First-principles data

| Formula | Space group | Theory | Result |
|---|---|---|---|
| U2Ir2Ga | P4/mbm | MACE-MPA-0 (machine-learned potential) | GH 35.74 GPa; modulus of elasticity (Hill average) 99.25 GPa; C11 181.1 GPa; C12 124.1 GPa; C13 135.5 GPa; C33 182.6 GPa |
| Fe6AlGaSi4 | I4/mmm, tetragonal | PET-OMat-S (machine-learned potential) | GH 117.5 GPa; modulus of elasticity (Hill average) 297.3 GPa; ω_max(Γ) of the simulation cell 423.0 cm^-1; mixing energy relative to Fe3AlSi2 and Fe3GaSi2 in the P4/mmm structure -0.906 meV/atom; Poisson's ratio from the Hill-averaged bulk and shear moduli 0.265; longitudinal sound velocity vl (polycrystalline) 7.297 km/s |